Simulation summary

silica [I4₁/amd]
functional: MACE-MPA-0 (machine-learned potential)
formation energy per atom: -2.72 eV per atom
lab value: SiO2 (quartz, P3121): formation enthalpy -914.4 kJ/mol (298 K)

ZnGa₂SiSb₄ [I-42m]
functional: HSE06 with spin-orbit coupling
HSE06 spin splitting at the conduction band minimum: 6 meV
Rashba parameter at the conduction band minimum (HSE06): 0.35 eV Å
HSE06 single-axis weight of the spin polarisation at the bottom of the conduction band: 59 %
overall single-axis fraction of the CBM spin texture (HSE06): 50 %
ΔE_valley (VBM, HSE06): 0.000 meV
HSE06+SOC band gap indirectness (E_dir − Eg): 0.21 eV